Computed values

We ran r²SCAN+rVV10 on YCuSnTe₃ in Pnma and found that its density is 6.41 g/cc.

When ordered In₁.₅Ga₀.₅S₃ in I4₁/amd is calculated with r2SCAN, the density is 4.42 g/cc, the decomposition energy ΔE_d (compound minus competing phases) is 23 meV atom⁻¹ and the E_coh per atom is 3.54 eV atom⁻¹.

We ran r²SCAN+rVV10 on Hf₃₀.₉Y₈.₂O₃₄.₁N₂₆.₈ glass (remark: a learned potential made the glass) and found that its density is 8.806 g/cc, its E-modulus is 149.083 GPa, its average cation coordination number is 5.794, its average nearest-neighbor bond length is 2.168 Å and its ΔE_f is -2.816 eV atom⁻¹.

When NbMnP in Pnma is calculated with r2SCAN, the density is 7.34 g/cc, the decomposition energy ΔE_d (compound minus competing phases) is -68 meV atom⁻¹, the E_coh per atom is 5.21 eV atom⁻¹ and the DOS at the Fermi level is 0.51 per eV per atom.

When Gd₂PdP₂ in P6₃/mmc is calculated with r2SCAN, the density is 7.60 g/cc, the decomposition energy ΔE_d (compound minus competing phases) is 5 meV atom⁻¹, the E_coh per atom is 5.31 eV atom⁻¹ and the DOS at the Fermi level is 0.23 per eV per atom.

We ran r²SCAN+rVV10 on C2H6SeSCl2 in P21 and found that its density is 2.13 g/cc, its decomposition energy ΔE_d (compound minus competing phases) is 45 meV atom⁻¹ and its E_coh per atom is 3.42 eV atom⁻¹.

When Ti₃Ga₄ in Immm is calculated with PBEsol, the density is 6.487 g/cc, the mean nearest-neighbor separation is 2.548 Å, the lattice parameter along the a axis is 3.030 Å, the b lattice parameter is 4.066 Å, the c lattice constant is 17.56 Å and the average distance from the Ti site to the atoms in its nearest-neighbour shell is 2.804 Å.

When Fe₃SiO₆F in P1 is calculated with r²SCAN+U, the density is 4.10 g/cc.